Calculated properties

TiGeO4 (Cmmm, #65)
functional: r²SCAN shifted to the HSE06 gap
refractive index n along [100] at λ = 589 nm: 2.22
n_b(589 nm): 2.21
refractive index for 589 nm light polarised parallel to the c-axis: 2.38

Cs2Np2VSe6 (C2/m, #12)
functional: r²SCAN+rVV10 shifted to the HSE06 gap
index of refraction at 589 nm for light polarized perpendicular to the ab-plane: 2.26
refractive index n along [100] at λ = 589 nm: 2.90
n_b(589 nm): 3.19

K2VTe3 (P-1, #2)
functional: r²SCAN+rVV10 shifted to the HSE06 gap
589 nm refractive index for polarization 32° off the c-axis: 2.53
principal refractive index at 589 nm (9° from a): 2.71
principal refractive index at 589 nm (47° from b): 3.42

PbZrO3 (lead zirconium oxide) (I4/mcm, #140)
functional: r²SCAN shifted to the HSE06 gap with spin–orbit coupling
index of refraction at 589 nm for light polarized perpendicular to the c-axis: 2.55
refractive index for 589 nm light polarised parallel to the c-axis: 2.58
experimental value: PbZrO3 (Pbam): refractive index 2.18 (at 589 nm, middle principal value)

Pr2RhNpO8 (P-1, #2)
functional: r²SCAN shifted to the HSE06 gap
principal refractive index at 589 nm (32° from a): 1.93
principal refractive index at 589 nm (48° from b): 2.21
589 nm refractive index for polarization 8° off the c-axis: 2.55

RbZnAlAs2 (Cmme, #67)
functional: r²SCAN+rVV10 shifted to the HSE06 gap
refractive index n along [100] at λ = 589 nm: 3.22
n_b(589 nm): 2.82
refractive index for 589 nm light polarised parallel to the c-axis: 3.21

Li2MnHfO4 (I-4m2, #119)
functional: r²SCAN+U shifted to the HSE06 gap
index of refraction at 589 nm for light polarized perpendicular to the c-axis: 1.96
refractive index for 589 nm light polarised parallel to the c-axis: 1.99

C22H22Cl2S2 (P-1, #2)
functional: r²SCAN+rVV10 shifted to the HSE06 gap
principal refractive index at 589 nm (48° from a): 1.61
principal refractive index at 589 nm (51° from b): 2.05
principal refractive index at 589 nm (42° from a): 2.31